[r²SCAN with spin–orbit coupling] Ba2Pd(PO4)2 (space group C2/m), conduction electrons: S (900 K, doping 1e+18 cm⁻³) = -768 uV/K, S (900 K, doping 1e+19 cm⁻³) = -570 uV/K, S (900 K, doping 1e+20 cm⁻³) = -370 uV/K, S (900 K, doping 1e+21 cm⁻³) = -163 uV/K
[r²SCAN with spin–orbit coupling] SrBi2O6 (space group P-31m), electrons: S (900 K, doping 1e+18 cm⁻³) = -532 uV/K, S (900 K, doping 1e+19 cm⁻³) = -335 uV/K, S (900 K, doping 1e+20 cm⁻³) = -156 uV/K
[HSE06 with spin–orbit coupling] SrTiO3 (space group Imma), holes: S (900 K, doping 1e+18 cm⁻³) = 847 uV/K, S (900 K, doping 1e+19 cm⁻³) = 649 uV/K, S (900 K, doping 1e+20 cm⁻³) = 450 uV/K, S (900 K, doping 1e+21 cm⁻³) = 253 uV/K
[r²SCAN with spin–orbit coupling] NaNbS2 (space group P63/mmc), conduction electrons (remark: The undoped crystal's own electrons and holes change the coefficient by 10 μV/K or more up to 10¹⁹ per cm³ at 900 K, and the second set's often at heavier doping and lower temperature too. Those values hang on the gap, and on giving electrons and holes the same relaxation time. r2SCAN usually makes a gap too narrow. HSE06 gives these bands a gap of 1.12 eV): S (900 K, doping 1e+19 cm⁻³) = -525 uV/K, S (900 K, doping 1e+20 cm⁻³) = -345 uV/K, S (900 K, doping 1e+21 cm⁻³) = -157 uV/K
[r²SCAN with spin–orbit coupling] La3GaO6 (space group Cmc21), valence-band holes (remark: The holes are so heavy that they may hop rather than move in bands, which the calculation assumes): S (900 K, doping 1e+18 cm⁻³) = 834 uV/K, S (900 K, doping 1e+19 cm⁻³) = 635 uV/K, S (900 K, doping 1e+20 cm⁻³) = 437 uV/K, S (900 K, doping 1e+21 cm⁻³) = 241 uV/K
[HSE06 with spin–orbit coupling] AgO (space group I41/a), holes: S (900 K, doping 1e+18 cm⁻³) = 44 uV/K, S (900 K, doping 1e+19 cm⁻³) = 511 uV/K, S (900 K, doping 1e+20 cm⁻³) = 393 uV/K, S (900 K, doping 1e+21 cm⁻³) = 202 uV/K
[HSE06 with spin–orbit coupling] Na3SbS4 (space group I-43m), valence-band holes: S (900 K, doping 1e+18 cm⁻³) = 771 uV/K, S (900 K, doping 1e+19 cm⁻³) = 572 uV/K, S (900 K, doping 1e+20 cm⁻³) = 375 uV/K, S (900 K, doping 1e+21 cm⁻³) = 188 uV/K
[HSE06 with spin–orbit coupling] K2NiF4-type Ca2GeO4, valence-band holes: S (900 K, doping 1e+18 cm⁻³) = 773 uV/K, S (900 K, doping 1e+19 cm⁻³) = 575 uV/K, S (900 K, doping 1e+20 cm⁻³) = 378 uV/K, S (900 K, doping 1e+21 cm⁻³) = 190 uV/K
[HSE06 with spin–orbit coupling] C16H16CdO10S (space group C2), conduction electrons (remark: The electrons are so heavy that they may hop rather than move in bands, which the calculation assumes): S (900 K, doping 1e+18 cm⁻³) = -744 uV/K, S (900 K, doping 1e+19 cm⁻³) = -545 uV/K, S (900 K, doping 1e+20 cm⁻³) = -346 uV/K, S (900 K, doping 1e+21 cm⁻³) = -134 uV/K
[HSE06 with spin–orbit coupling] Ba4Nb2O9 (space group P63/m), valence-band holes (remark: The holes are so heavy that they may hop rather than move in bands, which the calculation assumes): S (900 K, doping 1e+18 cm⁻³) = 830 uV/K, S (900 K, doping 1e+19 cm⁻³) = 632 uV/K, S (900 K, doping 1e+20 cm⁻³) = 434 uV/K, S (900 K, doping 1e+21 cm⁻³) = 235 uV/K
[r²SCAN with spin–orbit coupling] BiPdSbO6 (space group P-31c), conduction electrons (remark: The undoped crystal's own electrons and holes change the coefficient by 10 μV/K or more up to 10¹⁸ per cm³ at 900 K, and the second set's often at heavier doping and lower temperature too. Those values hang on the gap, and on giving electrons and holes the same relaxation time. r2SCAN usually makes a gap too narrow. HSE06 gives these bands a gap of 2.10 eV): S (900 K, doping 1e+18 cm⁻³) = -736 uV/K, S (900 K, doping 1e+19 cm⁻³) = -578 uV/K, S (900 K, doping 1e+20 cm⁻³) = -380 uV/K, S (900 K, doping 1e+21 cm⁻³) = -178 uV/K
[r²SCAN with spin–orbit coupling] AlB2-type TiB2 (space group P6/mmm), valence-band holes (remark: The undoped crystal's own electrons and holes change the coefficient by 10 μV/K or more up to 10²¹ per cm³ at 300 K, up to 10²¹ at 600 K and up to 10²¹ at 900 K, and the second set's often at heavier doping and lower temperature too. Those values, of which some even have their sign reversed, hang on the overlap, and on giving electrons and holes the same relaxation time. r2SCAN can close a real gap): S (900 K, doping 1e+18 cm⁻³) = -46 uV/K, S (900 K, doping 1e+19 cm⁻³) = -46 uV/K, S (900 K, doping 1e+20 cm⁻³) = -46 uV/K, S (900 K, doping 1e+21 cm⁻³) = -40 uV/K
[HSE06 with spin–orbit coupling] CsAuTe (space group Pmma), electrons: S (900 K, doping 1e+18 cm⁻³) = -519 uV/K, S (900 K, doping 1e+19 cm⁻³) = -322 uV/K, S (900 K, doping 1e+20 cm⁻³) = -142 uV/K
[r²SCAN with spin–orbit coupling] Te (space group R-3), valence-band holes (remark: The undoped crystal's own electrons and holes change the coefficient by 10 μV/K or more up to 10¹⁸ per cm³ at 600 K and up to 10²⁰ at 900 K, and the second set's often at heavier doping and lower temperature too. Those values hang on the gap, and on giving electrons and holes the same relaxation time. r2SCAN usually makes a gap too narrow. HSE06 gives these bands a gap of 0.77 eV): S (900 K, doping 1e+18 cm⁻³) = 60 uV/K, S (900 K, doping 1e+19 cm⁻³) = 217 uV/K, S (900 K, doping 1e+20 cm⁻³) = 324 uV/K, S (900 K, doping 1e+21 cm⁻³) = 146 uV/K
[r²SCAN with spin–orbit coupling] AuBS2 (space group C2/c), conduction electrons: S (900 K, doping 1e+18 cm⁻³) = -762 uV/K, S (900 K, doping 1e+19 cm⁻³) = -564 uV/K, S (900 K, doping 1e+20 cm⁻³) = -366 uV/K, S (900 K, doping 1e+21 cm⁻³) = -169 uV/K
[HSE06 with spin–orbit coupling] Pb3TiO5 (space group P21), holes: S (900 K, doping 1e+18 cm⁻³) = 685 uV/K, S (900 K, doping 1e+19 cm⁻³) = 487 uV/K, S (900 K, doping 1e+20 cm⁻³) = 292 uV/K, S (900 K, doping 1e+21 cm⁻³) = 121 uV/K
[HSE06 with spin–orbit coupling] C5H12CuIN2S (space group P-1), electrons: S (900 K, doping 1e+18 cm⁻³) = -739 uV/K, S (900 K, doping 1e+19 cm⁻³) = -541 uV/K, S (900 K, doping 1e+20 cm⁻³) = -344 uV/K, S (900 K, doping 1e+21 cm⁻³) = -155 uV/K
[HSE06 with spin–orbit coupling] AuAlTe2 (space group Pccm), conduction electrons: S (900 K, doping 1e+18 cm⁻³) = -505 uV/K, S (900 K, doping 1e+19 cm⁻³) = -310 uV/K, S (900 K, doping 1e+20 cm⁻³) = -141 uV/K
[HSE06 with spin–orbit coupling] Ba3Al2S6 (space group C2/c), valence-band holes: S (900 K, doping 1e+18 cm⁻³) = 718 uV/K, S (900 K, doping 1e+19 cm⁻³) = 519 uV/K, S (900 K, doping 1e+20 cm⁻³) = 323 uV/K, S (900 K, doping 1e+21 cm⁻³) = 141 uV/K
[HSE06 with spin–orbit coupling] foordite SnNb2O6, valence-band holes: S (900 K, doping 1e+18 cm⁻³) = 670 uV/K, S (900 K, doping 1e+19 cm⁻³) = 472 uV/K, S (900 K, doping 1e+20 cm⁻³) = 276 uV/K, S (900 K, doping 1e+21 cm⁻³) = 99 uV/K
[HSE] delta-GeS2, conduction electrons: S (900 K, doping 1e+18 cm⁻³) = -687 uV/K, S (900 K, doping 1e+19 cm⁻³) = -490 uV/K, S (900 K, doping 1e+20 cm⁻³) = -298 uV/K, S (900 K, doping 1e+21 cm⁻³) = -130 uV/K
[r²SCAN with spin–orbit coupling] MoTe2 (space group P-6m2), conduction electrons (remark: The undoped crystal's own electrons and holes change the coefficient by 10 μV/K or more up to 10¹⁹ per cm³ at 900 K, and the second set's often at heavier doping and lower temperature too. Those values hang on the gap, and on giving electrons and holes the same relaxation time. r2SCAN usually makes a gap too narrow. HSE06 gives these bands a gap of 1.17 eV): S (900 K, doping 1e+18 cm⁻³) = -326 uV/K, S (900 K, doping 1e+19 cm⁻³) = -549 uV/K, S (900 K, doping 1e+20 cm⁻³) = -375 uV/K, S (900 K, doping 1e+21 cm⁻³) = -185 uV/K
[r²SCAN with spin–orbit coupling] Rb2(H3PO4)(SeO4) (space group Pc), valence-band holes (remark: The holes are so heavy that they may hop rather than move in bands, which the calculation assumes): S (900 K, doping 1e+18 cm⁻³) = 823 uV/K, S (900 K, doping 1e+19 cm⁻³) = 624 uV/K, S (900 K, doping 1e+20 cm⁻³) = 426 uV/K, S (900 K, doping 1e+21 cm⁻³) = 227 uV/K
[HSE06 with spin–orbit coupling] Bi3InSn2Se8 (space group C2/m), electrons: S (900 K, doping 1e+18 cm⁻³) = -84 uV/K, S (900 K, doping 1e+19 cm⁻³) = -91 uV/K, S (900 K, doping 1e+20 cm⁻³) = -76 uV/K